First-principles data

1. orthorhombic Ru2CoNiAl4 (Immm, No. 71): r2SCAN unit-cell volume (32 atoms) 397.3 Å³
2. trigonal Ta3Pt3WSe6S8 (P-3, No. 147): r2SCAN cell volume (42 atoms) 900.1 Å³
3. tetragonal ZnMnAl4S8 (P-4, No. 81): r²SCAN+rVV10 cell volume (14 atoms) 293.2 Å³, volume per atom 20.94 Å³
4. SrAg2O2 (I41/amd): r2SCAN unit cell volume 333.6 Å³, number of formula units Z 4
5. rhombohedral DyCu4In3O8 (R-3m, No. 166): r²SCAN+U unit cell volume (hexagonal axes) 677.8 Å³, number of formula units Z 3
6. tetragonal ZnGaAlSe4 (I-4, No. 82): LDA cell volume V 320.0 Å³, number of formula units Z 2, volume per atom 22.86 Å³
7. tetragonal AgCu2TaS4 (P-42m, No. 111): r2SCAN unit-cell volume 183.4 Å³, number of formula units Z 1
8. B1 hafnium nitride: rev-vdW-DF2 unit cell volume (Z = 4) 91.73 Å³
9. 3R graphite (carbon): rev-vdW-DF2 volume of the conventional unit cell (hexagonal axes, 6 atoms) 52.51 Å³
10. hexagonal La2ScFeO6 (P-6m2, No. 187): r2SCAN cell volume (Z = 1) 181.1 Å³, volume per atom 18.11 Å³
11. monoclinic K3Cu8Te2S4 (C2/m, No. 12): r2SCAN volume of the conventional unit cell 673.9 Å³, number of atoms in the cell 34
12. monoclinic TlAsP2O6 (P21, No. 4): PBEsol unit cell volume (20 atoms) 347.3 Å³